Formula	Space group	Theory	Remark	Result
B2 TiRu	Pm-3m	r2SCAN	-	unit-cell volume (2 atoms) 28.84 Å³
zinc blende gallium antimonide	F-43m	HSE06	-	unit-cell volume (Z = 4) 230.9 Å³
Ge2N2O	I4/mmm	PET-OMAD-S (machine-learned potential)	-	unit-cell volume (10 atoms) 132.0 Å³; volume per atom 13.20 Å³
ZrMoO5	Pm	PBEsol	-	unit-cell volume 94.75 Å³; number of atoms in the cell 7
CaPt4Si2	Pnma	r2SCAN	-	unit-cell volume 464.2 Å³; number of atoms in the cell 28
CH3SI	P2_1	r2SCAN+D4	-	unit-cell volume 213.0 Å³; number of atoms in the cell 12; volume per atom 17.75 Å³
InAlP2	Pmn21	r2SCAN	-	unit-cell volume (8 atoms) 183.7 Å³
ThBeSi	P6_3/mmc	r2SCAN	-	unit-cell volume 114.5 Å³; number of atoms in the cell 6
Sc4S3	Pm-3m	r2SCAN	-	unit-cell volume (7 atoms) 135.2 Å³; volume per atom 19.32 Å³
Ba5Hg3Pb3	P-6m2	PBE	-	unit-cell volume 411.8 Å³; number of formula units Z 1; volume per atom 37.44 Å³
Zn2In2S5	R3m	revPBE+D3	-	unit-cell volume (hexagonal axes) 580.5 Å³; number of atoms in the cell 27; volume per atom 21.50 Å³
Pt2Ag2Be	P63/mmc	r2SCAN	-	unit-cell volume (Z = 2) 146.4 Å³
NaAlGe	P4/nmm	PBE	-	unit-cell volume (6 atoms) 132.7 Å³
NbZrGe2O8	I-4m2	PBEsol	-	unit-cell volume (24 atoms) 276.6 Å³
In2AlSb3	Cmcm	MACE-MPA-0 (machine-learned potential)	doubtful: it relaxed to a cell whose proportions differ from the given one's by over 8%	unit-cell volume (Z = 4) 644.3 Å³
selenium(IV) oxide (SeO2)	C2/c	rVV10	-	unit-cell volume (Z = 4) 187.4 Å³
diphosphorus trioxide (P2O3)	P-1	HSE06+D3	-	unit-cell volume 804.6 Å³; number of atoms in the cell 60
Na2CdSiS2Se2	Fmm2	r2SCAN	-	unit-cell volume (32 atoms) 834.2 Å³
Rb2NiTe2	Immm	AM05	-	unit-cell volume (10 atoms) 336.3 Å³
potassium iron trifluoride (KFeF3)	P4/mmm	PBEsol	-	unit-cell volume (Z = 1) 67.78 Å³; volume per atom 13.56 Å³
Pd7Au	Fm-3m	LDA	-	unit-cell volume 464.4 Å³; number of atoms in the cell 32; volume per atom 14.51 Å³
Nb5Ag	P4/mmm	r2SCAN	-	unit-cell volume (6 atoms) 108.0 Å³
gallium(III) phosphide (GaP)	Pa-3	PBE	-	unit-cell volume (16 atoms) 306.9 Å³
GaScInN3	Imm2	PBE	-	unit-cell volume 139.2 Å³; number of formula units Z 2
CdCu2O3	Pmmn	r2SCAN	-	unit-cell volume (12 atoms) 141.5 Å³
Sr2HgSn	I4/mmm	PBE	-	unit-cell volume 265.9 Å³; number of atoms in the cell 8
Ca3As2P	P-62m	HSE06	-	unit-cell volume (12 atoms) 307.3 Å³; volume per atom 25.61 Å³
alpha-MoO3	Pnma	HSE12s+SOC	-	unit-cell volume (Z = 4) 204.6 Å³
Cu2CdSiS4	Pmn21	r2SCAN	-	unit-cell volume (16 atoms) 305.4 Å³
PdAu2Sn2	C2/c	r2SCAN	-	unit-cell volume 398.8 Å³; number of formula units Z 4; volume per atom 19.94 Å³
Ca4In2O	I4_1/amd	SevenNet-0 (machine-learned potential)	doubtful: it relaxed to a cell whose proportions differ from the given one's by over 8%	unit-cell volume 693.7 Å³; number of atoms in the cell 28; volume per atom 24.78 Å³
Cs3AlH6	Fm-3m	r2SCAN	-	unit-cell volume (Z = 4) 778.8 Å³